With r2SCAN+U shifted to the HSE06 gap, we obtain for triclinic Ni₆O₇ in #2 a refractive index at 589 nm (at 13° from c) of 2.52, a refractive index at 589 nm (at 34° from a) of 3.26 and a refractive index at 589 nm (at 45° from b) of 3.71. With r2SCAN+rVV10 shifted to the HSE06 gap, we obtain for C10H18P2Pb in C2/c a refractive index at 589 nm (nearly perpendicular to the bc plane) of 1.95, a refractive index at 589 nm (at 8° from c) of 2.14 and a refractive index at 589 nm (along b) of 2.34. With r2SCAN shifted to the HSE06 gap, we obtain for double perovskite La₂O₆TiZn a refractive index at 589 nm (at 46° from c) of 2.20, a refractive index at 589 nm (along b) of 2.21 and a refractive index at 589 nm (at 10° from a) of 2.22. Calculations on trigonal Br₆RbScZn in #149 with r2SCAN+rVV10 shifted to the HSE06 gap yield a refractive index at 589 nm (across c) of 1.89 and a refractive index at 589 nm (along c) of 1.84. With r2SCAN+rVV10 shifted to the HSE06 gap, we obtain for tetragonal ClI₅Tl₂Zr in #107 a refractive index at 589 nm (across c) of 2.56 and a refractive index at 589 nm (along c) of 2.59. With r2SCAN+U shifted to the HSE06 gap, we obtain for LaZnFeTiO6 in Pc a refractive index at 589 nm (at 20° from c) of 2.17, a refractive index at 589 nm (at 16° from a) of 2.22 and a refractive index at 589 nm (along b) of 2.23. Calculations on orthorhombic BeCsH₄K in #63 with r2SCAN shifted to the HSE06 gap yield a refractive index at 589 nm (along a) of 1.64, a refractive index at 589 nm (along b) of 1.64 and a refractive index at 589 nm (along c) of 1.67. Calculations on monoclinic NpRb₃Sc₂Te₆ in #12 with r2SCAN+rVV10 shifted to the HSE06 gap yield a refractive index at 589 nm (perpendicular to the ab plane) of 2.67, a refractive index at 589 nm (at 16° from a) of 3.21 and a refractive index at 589 nm (at 16° from b) of 3.50. Calculations on monoclinic NbO₄Rh in #12 with r2SCAN shifted to the HSE06 gap yield a refractive index at 589 nm (at 19° from a) of 2.43, a refractive index at 589 nm (at 37° from c) of 2.59 and a refractive index at 589 nm (along b) of 3.11. With r2SCAN shifted to the HSE06 gap, we obtain for Li3Tb3ZrS8 in R-3m a refractive index at 589 nm (across c) of 2.64 and a refractive index at 589 nm (along c) of 2.44. Calculations on trigonal Cl₆Fr₂Pu in #164 with r2SCAN+rVV10 shifted to the HSE06 gap yield a refractive index at 589 nm (across c) of 1.81 and a refractive index at 589 nm (along c) of 1.82. Calculations on monoclinic Cd₃Cl₈In₂ in #12 with r2SCAN+rVV10 shifted to the HSE06 gap yield a refractive index at 589 nm (along b) of 1.96, a refractive index at 589 nm (at 17° from c) of 1.97 and a refractive index at 589 nm (at 34° from a) of 2.01.